Calculated properties

Crystal; Symmetry; Method; Result
GaP; -; PBEsol; "unit-cell volume 160.8 Å³; number of formula units Z 4; volume per atom 20.09 Å³"
Hf2Al2C; R-3m; rMS-RPBEl; "unit-cell volume (hexagonal axes) 266.5 Å³; number of atoms in the cell 15; volume per atom 17.77 Å³"
BaSrZn; P4/mmm; r2SCAN+SOC; "unit-cell volume (6 atoms) 243.7 Å³; volume per atom 40.62 Å³"
BaSrHf2O6; P4/mmm; PET-OMat-S (machine-learned potential); "unit-cell volume 144.9 Å³; number of atoms in the cell 10; volume per atom 14.49 Å³"
CsWO3(OH); P21/c; PBEsol; unit-cell volume (Z = 4) 406.8 Å³
La4PAsSb2; P2/m; HSE06; "unit-cell volume (8 atoms) 252.5 Å³; volume per atom 31.56 Å³"
Pb2BiNbO6; Pmm2; rev-vdW-DF2; "unit-cell volume (Z = 1) 169.8 Å³; volume per atom 16.98 Å³"
BaGa5Si3; P4/nmm; r2SCAN; unit-cell volume (Z = 2) 404.1 Å³